compound	theory	thermal expansion coefficient along the c axis at room temperature from a machine-learned potential [10⁻⁶/K]
B2 ScPd	a learned potential, quasi-harmonic to first order, on a structure that the potential relaxed and DFT didn't	12.2